Within r²SCAN, MgZr2Rh5B2 (P4/mbm) is found to have a Zr-4d N(EF) per eV per Zr atom of 0.61, a Rh-4d N(EF) per eV per Rh atom of 0.27 and a B-2p N(EF) per eV per B atom of 0.12.

C13H12AgN3S2 (P-1) was studied in r²SCAN, where its electronic band gap at the r2SCAN level without SOC equals 2.55 eV.